Computed values

| crystal | space group | method | remark | ΔH<sub>f</sub> [eV/atom] |
|---|---|---|---|---|
| Sc<sub>4</sub>Zr<sub>2</sub>In<sub>3</sub>N<sub>3</sub> | C2/c, monoclinic | r²SCAN | - | -1.31 |
| HfBC | P6<sub>3</sub>/mmc, hexagonal | PBEsol | - | -0.37 |
| Cs<sub>3</sub>LaSc<sub>2</sub>S<sub>6</sub> | Cm, monoclinic | HSE06 | doubtful: it includes the strain energy of another functional's geometry | -1.90 |
| Ag<sub>3</sub>MnPd<sub>3</sub>O<sub>8</sub> | C2/m, monoclinic | r²SCAN | - | -0.65 |
| MoN<sub>12</sub> | R-3, rhombohedral | r²SCAN | - | -0.04 |
| Ga<sub>3</sub>B<sub>2</sub>As<sub>4</sub>Sb | R3m, rhombohedral | PBEsol+D3(BJ)-ATM | - | 0.11 |
| Ti<sub>2</sub>MoRuN<sub>4</sub> | P-6m2, hexagonal | HSE06 | - | -0.65 |
| Sr<sub>2</sub>B<sub>5</sub>O<sub>9</sub>(OH) | P2<sub>1</sub>/c, monoclinic | r²SCAN | - | -2.75 |
| ordered Ba<sub>0.375</sub>Sr<sub>0.5</sub>Ca<sub>0.125</sub> | Immm, orthorhombic | r²SCAN | - | 0.07 |
| ordered Ta<sub>0.5</sub>Nb<sub>0.5</sub>As<sub>1.75</sub>P<sub>0.25</sub> | P1, triclinic | PET-OMat-S (machine-learned potential) | - | -0.46 |
| Bi2OF4 | Cmcm | r²SCAN | - | -2.27 |
| KMo<sub>2</sub>P<sub>3</sub>O<sub>14</sub> | P2<sub>1</sub>, monoclinic | r²SCAN | - | -2.26 |
| Bi<sub>2</sub>Al<sub>4</sub>O<sub>9</sub> | Pbam, orthorhombic | LDA | doubtful: it includes the strain energy of another functional's geometry | -2.76 |
| Ge4Te3S | P2/c | r2SCAN+rVV10 | - | -0.05 |
| orthorhombic dicalcium germanide | - | PBEsol | - | -0.65 |
| LaZrAs | I4/mmm, tetragonal | r²SCAN | - | -1.13 |
| tetragonal Cs<sub>5</sub>Ta<sub>2</sub>Nb<sub>3</sub>O<sub>10</sub>F<sub>10</sub> | I4/m | r²SCAN | - | -3.17 |
| Na4Ti5O12 | P-3 | r²SCAN | - | -2.98 |
| RaPb5S6 | C2/m | r2SCAN+rVV10 | - | -0.93 |
| VWS3Se | P3m1 | rVV10 | - | -0.86 |
| NbV<sub>2</sub>Ga | P4/mmm, tetragonal | r²SCAN | - | -0.20 |
| MnSn | P6/mmm, hexagonal | r²SCAN | - | -0.04 |
| LiAg<sub>5</sub>Cl<sub>6</sub> | C2/m, monoclinic | r²SCAN | - | -0.87 |
| Sr<sub>3</sub>CrN<sub>3</sub> | P6<sub>3</sub>/m, hexagonal | r²SCAN | - | -0.98 |